{"compound": "AgCd2GaSe4", "space_group": "I-42m", "method": "r²SCAN+rVV10", "dE_g/dP [meV/GPa]": 40.8, "theoretical bandgap volume deformation potential αV [eV]": -2.32, "theoretical derivative of the smallest direct gap with respect to ln V [eV]": -2.32, "bulk modulus (K) [GPa]": 57.0}
{"compound": "C6H4Cu2N2S2", "space_group": "#40", "method": "r²SCAN+rVV10", "dE_g/dP [meV/GPa]": -75.3, "theoretical bandgap volume deformation potential αV [eV]": 2.83, "theoretical derivative of the smallest direct gap with respect to ln V [eV]": 2.75, "bulk modulus (K) [GPa]": 37.6}
{"compound": "SnVSbO6", "space_group": "P42nm", "method": "r²SCAN+U", "dE_g/dP [meV/GPa]": 21.2, "theoretical bandgap volume deformation potential αV [eV]": -4.53, "theoretical derivative of the smallest direct gap with respect to ln V [eV]": -4.53, "log-log slope of magnetic moment versus volume": 0.14, "bulk modulus (K) [GPa]": 214}
{"compound": "Ca4AsNTe", "space_group": "#63", "method": "r²SCAN+rVV10", "dE_g/dP [meV/GPa]": -43.7, "theoretical bandgap volume deformation potential αV [eV]": 2.46, "theoretical derivative of the smallest direct gap with respect to ln V [eV]": 1.88, "bulk modulus (K) [GPa]": 56.2}